First-principles data

[r²SCAN] Cd24Mg7BaTe32(113) surface [#42]: surface energy per unit area = 0.39 J m-2
[GGA-PBEsol] K2RbH2F(110) surface [#139], 11.2 Å thick layer: surface energy per unit area = 0.15 J m-2
[r2SCAN+rVV10] Sc2AgKO4(0001) surface [#164]: surface energy per unit area = 1.03 J m-2
[r²SCAN] Be5SiC2N2(021) surface [#59]: surface energy per unit area = 1.25 J m-2